DFT results

[HSE06] KIO2Cl2 [Cmcm]: computed electronic band gap = 4.5 eV
[r²SCAN shifted to the HSE06 gap with spin–orbit coupling] KCs₂I₃ [P3̄m1, #164]: E_onset (direct absorption, α = 1/μm) = 4.66 eV, computed absorption onset energy minus bandgap = 0.03 eV, E_onset (direct absorption, α = 10/μm) = 5.24 eV, direct absorption coefficient at 589 nm = 0.00 per μm, maximum theoretical PV efficiency for a 0.5-micrometer-thick absorber (direct absorption only) = 0.0 %
[SevenNet-0 (machine-learned potential)] ScAg2In [Fm-3m], Au substituting for Ag, 1 in 16: substitution energy E_sub = -0.7 eV
[r2SCAN] Ta2Co2Au [P4/mbm] (remark: The state that began with all its spins parallel has moments of quite other sizes, and lies 22 meV per spin above this order in r2SCAN, which is far less than in the model. So its spins don't follow the model, and none of these values can be relied on): MFA critical temperature T_c = 362 K
[r²SCAN+rVV10] SrZrB₂O₆ [R3̄, #148]: computed electronic band gap = 5.3 eV
[SG4] InCuSc₂ [P4/mmm, #123], in the Sc₂AuIn lattice: mean density of states in a window of roughly ±0.2 eV centred on E_F = 0.884 states/eV per atom, average Fermi velocity = 2.994 10⁵ m/s
[r2SCAN] LaIrGa2Al4 [P4/mmm]: Re(ε) at 633 nm = -1.2, imaginary permittivity ε″ at 633 nm = 17
[optB88-vdW] Cu₃PtTa₂ [R3̄m, #166] (remark: doubtful: it includes the strain energy of another functional's geometry): formation energy per atom = 0.0 eV per atom
[r2SCAN] Au₅TiSc₄ [P4/mmm, #123]: density of electronic states at ε_F = 0.61 per eV per atom
[GAM] MgCdZn3O5 [Cm], neutral Zn vacancy (site 2 of 3), 30-atom cell: total spin moment per cell = 2 Bohr magnetons, highest spin moment of any atom = 0.346 Bohr magnetons
[HSE06] LiUBr4 [C2/m]: computed electronic band gap = 2.2 eV
[r2SCAN] Al₂GaAg [R3̄m, #166]: PDOS(E_F) of silver 4d orbitals per eV per atom of Ag = 0.057, PDOS(E_F) of gallium 4s orbitals per eV per atom of Ga = 0.090, PDOS(E_F) of gallium 4p orbitals per eV per atom of Ga = 0.26, PDOS(E_F) of aluminum 3p orbitals per eV per atom of Al = 0.20
[r²SCAN+U+rVV10] MnCuBr₃ [P2₁/m, #11]: volume = 25 Å^3/atom
[r²SCAN with HSE06 band edges] CaC2-type barium peroxide, F_O defect (remark: further charges may be stable): free-to-bound emission linewidth at 300 K (electron capture in charge state 0) = 0.80 eV
[r2SCAN] NaSr3SbO6 [R-3c], (01-12) surface: surface energy γ = 1.1 J m-2
[HSE06] C40 tantalum digermanide: lowest optical phonon frequency at Γ (imaginary shown as negative) = 77.22 cm^-1
[PBEsol] Pd₆LaSi₄ [P6̄m2, #187]: mean density of states in a window of roughly ±0.4 eV centred on E_F = 0.441 states/eV per atom
[r²SCAN+rVV10 with HSE06 band edges] K₂PdCl₄(100)/Bi₂Se₃(0001) heterojunction: hole barrier from the film into the substrate = -0.44 eV
[r2SCAN] hexagonal gadolinia [P3̄m1, #164]: E_hull = 30 meV per atom, cohesive energy = 7.00 eV per atom, calculated density = 8.48 g cm⁻³ [experiment: Gd2O3 (Ia-3): density = 7630 kg/m³, or 7.63 g/cm³]
[HSE06] RbY(SeO4)2 [P-3m1]: computed electronic band gap = 6.1 eV
[r2SCAN] Be₃Cd₄Si₃O₁₂Te [P4̄3n, #218]: highest longitudinal piezoelectric constant e = 0.23 C/m2, effective d_33 along the optimum direction = 2.2 pC/N, highest piezoelectric d constant for shear deformation = 3.9 pC/N, abs(d_h) = 0.0 pC/N, maximum longitudinal piezoelectric voltage coefficient = 31.3 mV m/N, largest squared thickness coupling factor = 0.4 %
[PBEsol] Co4Pd3Pt2 [C2/m]: lowest optical phonon frequency at Γ (imaginary shown as negative) = 107.1 cm^-1
[HSE06] Cs(C₂HO₄)(C₂H₂O₄)·2H₂O(101̄) [P1̄, #2], terminated by O over 2 H, from the bulk band edges: surface electron affinity (EA) = 2.6 eV
[r²SCAN shifted to the HSE06 gap] Ga₃O₃N [Pm, #6]: refractive index n at 3° from [100] (λ = 589 nm) = 1.90, refractive index at 589 nm approximately along c* = 1.91, index of refraction along b at a wavelength of 589 nm = 1.93
[r2SCAN] NiMn₃(101̄1) [P6₃/mmc, #194], terminated by MnNi over MnNi and, on the other side, terminated by 2 Mn over 2 Mn: mean surface energy γ = 1.95 J m-2, average isotropic surface stress (positive = tensile) = 0.1 N/m
[r²SCAN with spin–orbit coupling] C15H18ClNO [P21]: spin-splitting energy ΔE (VB) = 0.00 meV, spin-orbit-induced spin splitting in the conduction band = 0.00 meV
[LDA] W₃NbSe₆Te₂ [P6̄m2, #187], +0.8% strain applied along the [11̄00] axis: mean density of states in a window of roughly ±0.4 eV centred on E_F = 0.257 states/eV per atom
[r2SCAN] ordered TaGa₁.₅Al₁.₅ [P4̄m2, #115]: average Bader volume of Ta = 19.2 Å^3, average Bader volume of Ga = 17.1 Å^3, average Bader volume of Al = 11.7 Å^3
[r2SCAN] Pd₂ThSi₂ [I4/mmm, #139]: EFG V_zz (Pd) = -0.17 ×10²¹ V/m², quadrupole asymmetry parameter for palladium = 0.00, unsigned quadrupole coupling constant (QCC) of Pd = 2.77 MHz, highest Pd NQR frequency = 0.830 MHz, EFG V_zz (Si) = 1.30 ×10²¹ V/m², quadrupole asymmetry parameter for silicon = 0.00
[r2SCAN] Pd₂₁Ge₈ [I4₁/a, #88]: √⟨u_c²⟩ of Pd at 298 K = 0.097 Å, rms displacement of Pd perpendicular to c at 298 K = 0.098 Å, √⟨u_c²⟩ of Ge at 298 K = 0.086 Å, rms displacement of Ge perpendicular to c at 298 K = 0.097 Å
[r²SCAN+U] PuCaKF₆ [P3̄1c, #163]: unsigned quadrupole coupling constant (QCC) of Ca = 2.76 MHz, highest Ca NQR frequency = 0.591 MHz, EFG V_zz (F) = 2.03 ×10²¹ V/m², quadrupole asymmetry parameter for fluorine = 0.54
[r2SCAN] CsCl-type KH [Pm-3m] (remark: without LO-TO splitting): highest-frequency Γ mode without LO–TO splitting = 432 cm^-1